DFT results

* OsTe<sub>2</sub> [#205]: r2SCAN (remark: may be too low, without LO-TO splitting) maximum phonon frequency 216 cm-1
* TlErSe<sub>2</sub> [#166]: r2SCAN+rVV10 maximum phonon frequency 201 cm-1, highest zone-centre LO frequency 201 cm-1, phonon band center 103 cm-1, Debye temperature Θ<sub>D</sub> based on the mean phonon frequency ⟨ω⟩ 197 K, largest gap in the vibrational density of states (VDOS) 7 cm-1, zero-point energy (ZPE) 19.1 meV per atom
* Cs<sub>2</sub>RbF<sub>3</sub> [#139]: r2SCAN maximum phonon frequency 261 cm-1, highest zone-centre LO frequency 261 cm-1, phonon band center 111 cm-1, Debye temperature Θ<sub>D</sub> based on the mean phonon frequency ⟨ω⟩ 214 K, largest gap in the vibrational density of states (VDOS) 0 cm-1, zero-point energy (ZPE) 20.7 meV per atom
* Ba<sub>5</sub>Re<sub>3</sub>O<sub>15</sub>Cl [#185]: r2SCAN maximum phonon frequency 942 cm-1, highest zone-centre LO frequency 942 cm-1, phonon band center 325 cm-1, Debye temperature Θ<sub>D</sub> based on the mean phonon frequency ⟨ω⟩ 623 K, largest gap in the vibrational density of states (VDOS) 121 cm-1, zero-point energy (ZPE) 60.4 meV per atom
* InIrF6 [C2/m]: r2SCAN+rVV10 maximum phonon frequency 690 cm-1, highest zone-centre LO frequency 679 cm-1, phonon band center 291 cm-1, Debye temperature Θ<sub>D</sub> based on the mean phonon frequency ⟨ω⟩ 559 K, largest gap in the vibrational density of states (VDOS) 44 cm-1, zero-point energy (ZPE) 54.2 meV per atom
* SrYAgSe<sub>3</sub> [#11]: r2SCAN+rVV10 maximum phonon frequency 229 cm-1, highest zone-centre LO frequency 228 cm-1, phonon band center 124 cm-1, Debye temperature Θ<sub>D</sub> based on the mean phonon frequency ⟨ω⟩ 237 K, largest gap in the vibrational density of states (VDOS) 0 cm-1, zero-point energy (ZPE) 23.0 meV per atom
* Ag<sub>2</sub>Bi<sub>2</sub>Al<sub>2</sub>S<sub>3</sub>Cl<sub>8</sub> [#190]: r2SCAN+rVV10 maximum phonon frequency 564 cm-1, phonon band center 181 cm-1, Debye temperature Θ<sub>D</sub> based on the mean phonon frequency ⟨ω⟩ 348 K, largest gap in the vibrational density of states (VDOS) 107 cm-1, zero-point energy (ZPE) 33.7 meV per atom, constant-volume specific heat (Cv, 298 K) 0.362 J g⁻¹ K⁻¹
* TaPt<sub>2</sub> [#63]: r2SCAN maximum phonon frequency 191 cm-1, phonon band center 115 cm-1, Debye temperature Θ<sub>D</sub> based on the mean phonon frequency ⟨ω⟩ 221 K, largest gap in the vibrational density of states (VDOS) 0 cm-1, zero-point energy (ZPE) 21.4 meV per atom, constant-volume specific heat (Cv, 298 K) 0.127 J g⁻¹ K⁻¹